Computed values

crystal & space group & case & method & result & measured \\
\hline
Sr2Pd12Ga7 & #174 & - & r2SCAN meta-GGA & energy above hull 35 meV/atom; cohesive energy 4.17 eV/atom; states at Fermi level 0.33 per eV per atom; unenhanced Sommerfeld coefficient 16.6 mJ/(mol K²); density 9.03 g/cm³ & - \\
YRuIrB2 & #119 & - & r2SCAN meta-GGA & energy above hull 61 meV/atom; cohesive energy 6.69 eV/atom; states at Fermi level 0.18 per eV per atom; unenhanced Sommerfeld coefficient 2.15 mJ/(mol K²); density 9.33 g/cm³; formation energy with spin-orbit coupling -0.699 eV/atom & - \\
YSc5In6 & #71 & - & r2SCAN meta-GGA & energy above hull 11 meV/atom; cohesive energy 3.78 eV/atom; states at Fermi level 0.56 per eV per atom; unenhanced Sommerfeld coefficient 15.7 mJ/(mol K²); density 6.03 g/cm³ & - \\
NbPt3 & #69 & - & PBEsol+DMFT & electronic heat capacity coefficient γ 5.284 mJ/(mol K²) & - \\
Y2Mn2O5 & #164 & - & PET-OMat, harmonic, at constant volume, on a structure that the potential relaxed and DFT didn't & harmonic heat capacity at 298 K by a learned potential 188.1 J/(mol K) & - \\
Nb6InSn & #200 & uniaxial [001] strain of +1% & PBEsol+DMFT & electronic heat capacity coefficient γ 39.928 mJ/(mol K²) & - \\
MoO2F2 & #63 & - & r²SCAN+rVV10 & vibrational entropy (50 K) 8.0 J/(mol K); vibrational entropy (100 K) 28.5 J/(mol K); vibrational entropy (200 K) 70.5 J/(mol K); vibrational entropy (298 K) 104.0 J/(mol K); vibrational entropy (600 K) 177.0 J/(mol K); vibrational entropy (1000 K) 237.0 J/(mol K) & - \\
HfZrSbAs & P63mc & - & r2SCAN meta-GGA & energy above hull 0.0 meV/atom; cohesive energy 5.40 eV/atom; states at Fermi level 0.26 per eV per atom; unenhanced Sommerfeld coefficient 2.40 mJ/(mol K²); density 8.79 g/cm³; formation energy with spin-orbit coupling -1.034 eV/atom & - \\
TiTaPdCu & #99 & - & r2SCAN meta-GGA & energy above hull 64 meV/atom; cohesive energy 5.44 eV/atom; states at Fermi level 0.54 per eV per atom; unenhanced Sommerfeld coefficient 5.04 mJ/(mol K²); density 10.92 g/cm³; formation energy with spin-orbit coupling -0.283 eV/atom & - \\
KPtGe2 & #63 & - & r2SCAN meta-GGA & energy above hull 16 meV/atom; cohesive energy 3.96 eV/atom; states at Fermi level 0.34 per eV per atom; unenhanced Sommerfeld coefficient 3.24 mJ/(mol K²); density 6.75 g/cm³; formation energy with spin-orbit coupling -0.373 eV/atom & - \\
Co2AlGe2 & C2/m & - & PBEsol+DMFT & electronic heat capacity coefficient γ 4.735 mJ/(mol K²) & - \\
Y2PdGe2 & C2/m & - & r2SCAN meta-GGA & energy above hull 13 meV/atom; cohesive energy 5.03 eV/atom; states at Fermi level 0.42 per eV per atom; unenhanced Sommerfeld coefficient 5.00 mJ/(mol K²); density 6.84 g/cm³ & - \\
bulk AuSn & - & - & r2SCAN meta-GGA & volume change on forming from the elements 2.07 %; heat of formation -37.2 kJ/mol; energy above competing phases -12.4 kJ/mol; Young's modulus 65.2 GPa; bulk modulus 85 GPa; shear modulus 24 GPa & - \\
Ta4Nb3 & #191 & - & PBEsol+DMFT & electronic heat capacity coefficient γ 18.165 mJ/(mol K²) & - \\
Y2Ga3Al2 & #63 & - & r2SCAN meta-GGA & energy above hull 74 meV/atom; cohesive energy 3.98 eV/atom; states at Fermi level 0.54 per eV per atom; unenhanced Sommerfeld coefficient 8.89 mJ/(mol K²); density 5.22 g/cm³ & - \\
ScZrFe2 & #123 & - & r2SCAN meta-GGA & energy above hull 203 meV/atom; cohesive energy 4.72 eV/atom; states at Fermi level 1.13 per eV per atom; unenhanced Sommerfeld coefficient 10.60 mJ/(mol K²); density 6.03 g/cm³ & - \\
AgCu2F6 & C2/m & - & r2SCAN meta-GGA & vibrational entropy (50 K) 23.4 J/(mol K); vibrational entropy (100 K) 75.6 J/(mol K); vibrational entropy (200 K) 172.8 J/(mol K); vibrational entropy (298 K) 247.5 J/(mol K); vibrational entropy (600 K) 393.3 J/(mol K); vibrational entropy (1000 K) 505.8 J/(mol K) & - \\
Y2VO4(PO4) & I-4m2 & - & r2SCAN meta-GGA & vibrational entropy (50 K) 10 J/(mol K); vibrational entropy (100 K) 47 J/(mol K); vibrational entropy (200 K) 134 J/(mol K); vibrational entropy (298 K) 210 J/(mol K); vibrational entropy (600 K) 378 J/(mol K); vibrational entropy (1000 K) 520 J/(mol K) & - \\
Cr3Ge & #225 & - & PBEsol+DMFT & electronic heat capacity coefficient γ 16.040 mJ/(mol K²) & - \\
Hf3NiRhAuAl3 & #174 & - & r2SCAN meta-GGA & energy above hull 1 meV/atom; cohesive energy 5.58 eV/atom; states at Fermi level 0.22 per eV per atom; unenhanced Sommerfeld coefficient 4.68 mJ/(mol K²); density 10.69 g/cm³; formation energy with spin-orbit coupling -0.780 eV/atom & - \\
Hf3TiCN3 & Pm-3m & - & PBEsol+DMFT & electronic heat capacity coefficient γ 7.688 mJ/(mol K²) & - \\
Hf3NbCN2(1 0 0) & #107 & d_slab = 4.5 Å & PBEsol+DMFT & electronic heat capacity coefficient γ 9.219 mJ/(mol K²) & - \\
CdI2 & #166 & - & r²SCAN+rVV10 & vibrational entropy (50 K) 37.8 J/(mol K); vibrational entropy (100 K) 78.6 J/(mol K); vibrational entropy (200 K) 126.9 J/(mol K); vibrational entropy (298 K) 156.3 J/(mol K); vibrational entropy (600 K) 208.2 J/(mol K); vibrational entropy (1000 K) 246.3 J/(mol K) & CdI2 (hexagonal): standard entropy 161.1 J/(mol K) (298 K) \\
TiTa2Cr & #123 & - & r2SCAN meta-GGA & energy above hull 107 meV/atom; cohesive energy 5.92 eV/atom; states at Fermi level 1.28 per eV per atom; unenhanced Sommerfeld coefficient 12.12 mJ/(mol K²); density 11.88 g/cm³; formation energy with spin-orbit coupling 0.089 eV/atom & - \\
Fe6Pd12Zn & #148 & - & r2SCAN meta-GGA & energy above hull 42 meV/atom; cohesive energy 4.30 eV/atom; states at Fermi level 0.61 per eV per atom; unenhanced Sommerfeld coefficient 27.4 mJ/(mol K²); density 10.35 g/cm³ & - \\
AgTiTeO6 & C2/c & - & r2SCAN meta-GGA & vibrational entropy (50 K) 12.6 J/(mol K); vibrational entropy (100 K) 44.1 J/(mol K); vibrational entropy (200 K) 110.7 J/(mol K); vibrational entropy (298 K) 170.1 J/(mol K); vibrational entropy (600 K) 302.4 J/(mol K); vibrational entropy (1000 K) 411.3 J/(mol K) & - \\
Y2ZrN3 & P-3m1 & - & r2SCAN meta-GGA & energy above hull 6 meV/atom; cohesive energy 6.69 eV/atom; states at Fermi level 0.18 per eV per atom; unenhanced Sommerfeld coefficient 2.52 mJ/(mol K²); density 6.33 g/cm³ & - \\
Y6Rh5Pd & #65 & - & r2SCAN meta-GGA & energy above hull 7 meV/atom; cohesive energy 5.54 eV/atom; states at Fermi level 0.49 per eV per atom; unenhanced Sommerfeld coefficient 13.9 mJ/(mol K²); density 7.92 g/cm³ & - \\
BaAl2S4 & #97 & - & r²SCAN+rVV10 & isochoric heat capacity (50 K) 39.9 J/(mol K); isochoric heat capacity (100 K) 83.3 J/(mol K); isochoric heat capacity (200 K) 130.9 J/(mol K); isochoric heat capacity (298 K) 151.2 J/(mol K); isochoric heat capacity (600 K) 168.0 J/(mol K); isochoric heat capacity (1000 K) 172.2 J/(mol K) & - \\
NbPtS3Se & P3m1 & - & PBEsol+DMFT & electronic heat capacity coefficient γ 6.702 mJ/(mol K²) & - \\
NpPuN3 & #12 & - & r2SCAN meta-GGA & energy above hull 88 meV/atom; cohesive energy 5.77 eV/atom; states at Fermi level 0.43 per eV per atom; unenhanced Sommerfeld coefficient 5.00 mJ/(mol K²); density 11.36 g/cm³; formation energy with spin-orbit coupling -1.443 eV/atom & - \\
CaNi3Zn2 & #191 & - & r2SCAN meta-GGA & energy above hull 0.0 meV/atom; cohesive energy 3.42 eV/atom; states at Fermi level 0.53 per eV per atom; unenhanced Sommerfeld coefficient 7.50 mJ/(mol K²); density 6.60 g/cm³ & - \\